## BaGd3YSi3O13 (P63)
r²SCAN+U ΔSCF, scaled to measurement results
energy of Ce³⁺'s lowest 4f-5d absorption: 3.84 eV
energy of Ce³⁺'s 5d-4f emission: 3.28 eV